Calculated properties

Compound & Space group & Case & Theory & 600 K Seebeck coefficient when doped to 1e+18 carriers per cubic centimeter [μV/K] & 600 K Seebeck coefficient when doped to 1e+19 carriers per cubic centimeter [μV/K] & 600 K Seebeck coefficient when doped to 1e+20 carriers per cubic centimeter [μV/K] & 600 K Seebeck coefficient when doped to 1e+21 carriers per cubic centimeter [μV/K] \\
\hline
Sr5Si3 & I4/mcm, no. 140 & positive charge carriers (holes) & HSE06 with spin–orbit coupling & 24 & 26 & 41 & 43 \\